tetragonal HfBa2O2S2 (I4/mmm) by r²SCAN → electric field gradient V_zz at S 2.88 ×10²¹ V/m², (V_xx − V_yy)/V_zz at the S site 0.00, modulus of the sulfur nuclear quadrupole coupling e²Qq/h 4.83 MHz, highest nuclear quadrupole resonance frequency of sulfur 2.42 MHz
CaTi0.25Hf0.75O3/NaNb0.25Ta0.75O3 heterojunction grown on SrTiO3(001) by a dielectric-dependent hybrid + spin-orbit coupling → band offset VBM(CaHf0.75Ti0.25O3) − VBM(NaTa0.75Nb0.25O3) -0.0148 eV, computed band gap E_g of CaTi0.25Hf0.75O3 5.10 eV, computed band gap E_g of NaNb0.25Ta0.75O3 4.07 eV
rhombohedral ZrMg2GeO6 (R3) by HSE → enthalpy of formation -2.73 eV/atom
orthorhombic AgNa4F5 (Immm), Ag vacancy defect by r²SCAN with HSE06 band edges (remark: further charges may be stable; Its formation energy is below zero at every Fermi level, so either the crystal takes up this defect in bulk, or a competing phase that would limit it isn't listed) → number of unpaired electrons per defect of charge 0 1, number of unpaired electrons per defect of charge -1 0.00
cubic hafnium tungstate (HfW2O8) (P213), electron transport by r²SCAN + spin-orbit coupling (remark: The electrons are so heavy that they may hop rather than move in bands, which the calculation assumes) → 300 K Seebeck coefficient when doped to 1e+18 carriers per cubic centimeter -731 μV/K, 300 K Seebeck coefficient when doped to 1e+19 carriers per cubic centimeter -532 μV/K, 300 K Seebeck coefficient when doped to 1e+20 carriers per cubic centimeter -334 μV/K, 300 K Seebeck coefficient when doped to 1e+21 carriers per cubic centimeter -132 μV/K
monoclinic BiBa6Te2At3 (C2/m) by r²SCAN+rVV10 → average Bader charge of Ba 1.28 e, average Bader charge of Bi -1.88 e, average Bader charge of Te -1.53 e, average Bader charge of At -0.90 e
trigonal W2V3Nb (P3m1) by RPA@r²SCAN → enthalpy of formation -0.02 eV/atom
beta-ruthenium tetraphosphide, (22-1)-oriented surface, outermost layer 2 P, subsurface Ru3P8, from the bulk band edges by HSE → surface ionization energy 5.65 eV
CdZnSn2Sb4 (I-4), at 600 K by r²SCAN+rVV10 → lattice thermal conductivity κ_L of an individual 100 nm crystallite along the a axis 1.8 W/mK, single-grain lattice thermal conductivity κ_l (b axis, 100 nm grain) 1.8 W/mK, c-axis κ_ph within one 100 nm crystallite 1.6 W/mK
rhombohedral Zn3CdS3Te (R3m) by LDA → electron effective mass 0.14 m₀
orthorhombic CuDy2Ge6 (Amm2), (011)-oriented surface, outermost layer Ge, subsurface Ge and Cu by r²SCAN → work function φ 4.47 eV
orthorhombic IrRuNiV (Pmmm) by r²SCAN → C11 406 GPa, C12 238 GPa, C13 234 GPa, C22 466 GPa, C23 187 GPa, C33 479 GPa
B1 calcium monotelluride by r²SCANh → bulk modulus B 40 GPa; vs expt.: bulk modulus 42 GPa (NaCl type, mean cation polyhedral modulus, equals crystal's by symmetry)
monoclinic AuPdSr (C2/m) by r²SCAN → L* (CIELAB colour) 73, CIELAB a* (+ red, − green) 0.00, b* 3, C* 3
tetragonal UPaSbN2 (I4mm) by r²SCAN → density of states at the Fermi level 0.12 per eV per atom
rhombohedral Cr2BaK2O8 (R-3m), holes by r²SCAN + spin-orbit coupling → 900 K Seebeck coefficient when doped to 1e+18 carriers per cubic centimeter 840 μV/K, 900 K Seebeck coefficient when doped to 1e+19 carriers per cubic centimeter 641 μV/K, 900 K Seebeck coefficient when doped to 1e+20 carriers per cubic centimeter 443 μV/K, 900 K Seebeck coefficient when doped to 1e+21 carriers per cubic centimeter 251 μV/K
orthorhombic Al3Ta2 (Fdd2) by r²SCAN → L* (CIELAB colour) 75, CIELAB a* (+ red, − green) 1, b* 1, C* 1
cubic InLaF6 (Fm-3m) by r²SCAN → computed direct-gap volume deformation potential a_V -6.07 eV, bulk modulus (K) 75.5 GPa
AuInGeS3 (Cmcm) by r²SCAN shifted to the HSE06 gap → a-axis refractive index at 589 nm 3.59, index of refraction along b at a wavelength of 589 nm 3.84, refractive index n_c at 589 nm 4.18
tetragonal ZnMn2Cr (P4/mmm) by r²SCAN → unscreened Drude ħω_p 4.61 eV, minimum unscreened plasma energy over polarizations 4.41 eV, lowest bulk plasmon energy 14.28 eV, plasmonic quality factor −ε_1/ε_2 at 633 nm 0.01, α_s (opaque sample) 47 %, luminous transmittance of a 10 nm thick film 33 %
C7H7N3O2S (P-1) by r²SCAN+rVV10 shifted to the HSE06 gap → refractive index n (λ → ∞) 1.98, high-frequency dielectric constant 3.90, RI at 589 nm 2.17, double refraction at long wavelengths 0.746, optical birefringence at 589 nm 1.088, direct absorption onset at α = 1 μm⁻¹ 2.68 eV
CsKGe2As2 (P3m1) by SCAN0 → absorption edge at α = 10 μm⁻¹ 2.491 eV, R(589 nm) 28.75 %, RI at 589 nm 3.307, absorption index k at 589 nm 0.127, RI at 193 nm 1.500, absorption index k at 193 nm 2.035
cubic IrBiSe (P213), Sb at the Se position, Δμ at the growth limit of lowest defect ΔH_f by r²SCAN with HSE06 band edges → defect formation energy ΔH_D,q (q = 0, E_F = E_V) 1.23 eV, defect formation energy ΔH_D,q (q = -1, E_F = E_V) 1.30 eV
hexagonal La2O3 (P-3m1), electrons by PBEsol on HSE06 bands (remark: The power factor isn't converged with the carriers' mesh of wavevectors) → DOS effective mass including valley degeneracy at 300 K 1.9 m₀, effective density of states (300 K) 6.6 ×10¹⁹ per cm³, modelled thermopower at 300 K for a carrier density of 1 × 10¹⁸ cm⁻³ -530 μV/K, modeled maximum power factor at 300 K 4.1 μW/(cm K²), high-frequency dielectric constant 4.20, static dielectric constant 28.4
ZrNi2Ga5 (I4/mmm) by r²SCAN → worst-axis ρ_0λ 25.2 ×10⁻¹⁶ Ω m²
Zn2MnO3 (Cc), at 300 K by r²SCAN+U → phononic part of the thermal conductivity for heat flow along the crystallographic a axis 26 W/mK, lattice thermal conductivity along the b axis 26 W/mK, lattice thermal conductivity along the c axis 27 W/mK
tetragonal PtRh4La2As3 (P-4m2) by r²SCAN → average QTAIM atomic volume of La 20.1 Å3, average QTAIM atomic volume of Rh 18.1 Å3, average QTAIM atomic volume of Pt 20.5 Å3, average QTAIM atomic volume of As 17.6 Å3
tetragonal NiDySb2 (P4/nmm) by r²SCAN → enthalpy of formation -0.76 eV/atom
orthorhombic GaIn2RhSc3Ge2 (Amm2) by r²SCAN → electric field gradient V_zz at Rh -2.95 ×10²¹ V/m², (V_xx − V_yy)/V_zz at the Rh site 0.69, electric field gradient V_zz at In -13.2 ×10²¹ V/m², (V_xx − V_yy)/V_zz at the In site 0.44, modulus of the indium nuclear quadrupole coupling e²Qq/h 247 MHz, highest nuclear quadrupole resonance frequency of indium 40.5 MHz
trigonal B4N2PAs (P3m1), at 6 GPa by PET-OMat-S (machine-learned potential) → lowest ω_opt(Γ) (< 0 if imaginary) 129.8 cm⁻¹
Ti5Co7 (P-3m1) by r²SCAN → G-modulus 50.1 GPa, elastic modulus (E) 136 GPa, Poisson ratio 0.36, density ρ 7.03 g cm⁻³, bulk modulus (K) 163 GPa, universal anisotropic index 1.1
orthorhombic MgCaBaAsP (Cmc21) by r²SCAN+rVV10 and r²SCAN → largest longitudinal piezoelectric stress constant 0.74 C/m2, effective d_33 along the optimum direction 21.8 pC/N, max. piezo charge constant d (shear mode) 30.8 pC/N, unsigned hydrostatic piezo coefficient d_h 7.7 pC/N, effective g_33 along the optimum direction 121 mV m/N, maximum thickness-mode electromechanical coupling coefficient k_t² 6.2 %